DFT results

NaGe3TaO9 (P-6c2)
functional: r2SCAN+rVV10
theoretical smallest valence-to-conduction band separation at the same k-point: 4.52 eV

HgCr$_2$O$_7$ (C2, monoclinic)
functional: DFT-HSE06
theoretical smallest valence-to-conduction band separation at the same k-point: 3.27 eV

rock-salt cadmium(II) sulfide (Fm-3m, cubic)
functional: DFT-HSE06
theoretical smallest valence-to-conduction band separation at the same k-point: 2.77 eV
observed: CdS (wurtzite, P63mc): band gap 2.45 eV

Bi$_2$ZnPdO$_6$ (C2/c, monoclinic)
functional: DFT-HSE06
theoretical smallest valence-to-conduction band separation at the same k-point: 1.92 eV
theoretical energy gap including spin-orbit interaction: 1.73 eV

K$_2$Li$_3$InS$_4$ (P4$_2$/mcm, tetragonal)
functional: DFT-PBE
theoretical smallest valence-to-conduction band separation at the same k-point: 2.42 eV

wurtzite zinc(II) selenide
functional: DFT-PBE
theoretical smallest valence-to-conduction band separation at the same k-point: 1.19 eV
observed: band gap 2.8 eV (wurtzite)

yttrium chromate(VI) (Y$_2$Cr$_3$O$_{12}$) (R32, rhombohedral)
functional: r2SCAN+U
theoretical smallest valence-to-conduction band separation at the same k-point: 2.84 eV

thallium antimony disulfide (TlSbS$_2$) (P4$_1$22, tetragonal)
functional: DFT-HSE06
theoretical smallest valence-to-conduction band separation at the same k-point: 1.36 eV
D$_{calc}$: 5.23 g/cm^3
E$_{compound}$ − E$_{competing}$ phases: 21 meV atom⁻¹
observed: TlSbS2 (P-1): smallest direct gap 1.69 eV (300 K, reflectivity); TlSbS2 (weissbergite, P-1): density 5.79 g/cm³

Hf$_3$GeO$_8$ (Pca2$_1$, orthorhombic)
functional: DFT-HSE06
theoretical smallest valence-to-conduction band separation at the same k-point: 6.17 eV
D$_{calc}$: 9.41 g/cm^3
E$_{compound}$ − E$_{competing}$ phases: 51 meV atom⁻¹

LuSiB$_3$O$_8$ (P2$_1$/c, monoclinic)
functional: DFT-HSE06
theoretical smallest valence-to-conduction band separation at the same k-point: 7.63 eV

tetragonal rubidium hexaiodostannate(IV)
functional: DFT-HSE06
theoretical smallest valence-to-conduction band separation at the same k-point: 1.36 eV

vanadium antimonate (VSbO$_4$) (Cmmm, orthorhombic)
functional: r2SCAN+U
theoretical smallest valence-to-conduction band separation at the same k-point: 1.46 eV

CuPN$_2$ (P4$_1$, tetragonal), no spin
functional: DFT-PBE
theoretical smallest valence-to-conduction band separation at the same k-point: 2.25 eV

B2PS (P-3m1)
functional: DFT-HSE06
theoretical smallest valence-to-conduction band separation at the same k-point: 3.21 eV
D$_{calc}$: 2.55 g/cm^3
E$_{compound}$ − E$_{competing}$ phases: 82 meV atom⁻¹

Cs$_2$HgSn (Cmcm, orthorhombic)
functional: DFT-HSE06
theoretical smallest valence-to-conduction band separation at the same k-point: 0.70 eV
D$_{calc}$: 5.11 g/cm^3

Cs$_4$CdP$_2$ (R-3m, rhombohedral)
functional: DFT-HSE06
theoretical smallest valence-to-conduction band separation at the same k-point: 1.73 eV

Hf$_3$N$_3$SeCl (R-3m, rhombohedral)
functional: DFT-HSE06
theoretical smallest valence-to-conduction band separation at the same k-point: 3.02 eV

barium zinc oxide (BaZnO$_2$) (P3$_1$21, trigonal)
functional: DFT-HSE06
theoretical smallest valence-to-conduction band separation at the same k-point: 3.99 eV
D$_{calc}$: 5.79 g/cm^3
E$_{compound}$ − E$_{competing}$ phases: -16 meV atom⁻¹

PbSnS2 (P21)
functional: DFT-HSE06
theoretical smallest valence-to-conduction band separation at the same k-point: 1.49 eV

YAlF6 (Fm-3m)
functional: DFT-HSE06
theoretical smallest valence-to-conduction band separation at the same k-point: 9.56 eV

CsCaAs (P4/nmm, tetragonal)
functional: DFT-HSE06
theoretical smallest valence-to-conduction band separation at the same k-point: 2.52 eV

elpasolite K$_2$NaAlH$_6$
functional: DFT-r2SCAN
theoretical smallest valence-to-conduction band separation at the same k-point: 3.47 eV

NaCuSnSe2 (P63mc)
functional: DFT-HSE06
theoretical smallest valence-to-conduction band separation at the same k-point: 1.15 eV
D$_{calc}$: 5.11 g/cm^3
E$_{compound}$ − E$_{competing}$ phases: 25 meV atom⁻¹

SrGe$_2$S$_5$ (Fd-3m, cubic)
functional: DFT-HSE06
theoretical smallest valence-to-conduction band separation at the same k-point: 3.28 eV